DFT results

Mn2NiZnN in P4/mmm, tetragonal by r2SCAN => mean Bader charge (Mn) 0.80 e, mean Bader charge (Ni) 0.13 e, mean Bader charge (Zn) -0.21 e, mean Bader charge (N) -1.52 e
Ag8InGa4 in C2/m, monoclinic by r2SCAN => resistivity times mean free path along worst axis 14.8 ×10⁻¹⁶ Ω m²
Ag3MnO4 in C2/c, monoclinic by HSE06 => sizes of the largest moments within atomic spheres (Mn) 1.65 μB
Pt2TaGa in P4/mmm, tetragonal by r2SCAN => volume 15.4 Å³/atom
BiScSe3 in R3m by r2SCAN => r2SCAN gap without the coupling 1.47 eV
Sr2In in Cmcm, orthorhombic by r2SCAN => electrons per atom (filled shells, In 5s) 1.7, band centre from the Fermi level (filled shells, In 5s) -5.10 eV, electrons per atom (filled shells, In 5p) 2.9, band centre from the Fermi level (filled shells, In 5p) -1.13 eV
MnZnBi in P2_1/m, monoclinic by r2SCAN => elongation of the equilibrium shape 1.01, flatness of the equilibrium shape 2.11, share of the equilibrium shape on its main form of face 47 %, mean surface energy of the equilibrium shape 0.484 J/m², formation energy of a 5 nm particle 0.105 eV per atom, sphericity of the equilibrium shape 0.81
BPBr6 in Pnma, orthorhombic by r2SCAN+rVV10 => formation energy -0.52 eV/atom